Sc6NbO12 (R-3); DFT-r2SCAN; unit-cell volume (hexagonal axes): 650.9 Å³; number of formula units Z: 3
BaTi2SnO6 (P4/mmm); SCAN; unit cell volume (10 atoms): 123.5 Å³; volume per atom: 12.35 Å³
chalcopyrite silver aluminum sulfide; WC; unit-cell volume: 332.1 Å³; number of formula units Z: 4
AlPd2S3 (Cm); DFT-r2SCAN; volume of the unit cell: 460.0 Å³; number of atoms in the cell: 24